Calculated properties

| formula | symmetry | case | functional | D(E) averaged from about 0.2 eV below to about 0.2 eV above EF [states/eV per atom] | strain energy [meV per atom] | half-trace of the in-plane stress tensor (compression negative) [GPa] |
|---|---|---|---|---|---|---|
| BaCaAg2Sn2 intermetallic | Imm2 | -2.25% biaxial strain in the (100) plane | mBEEF | 0.270 | 8.336 | -2.078 |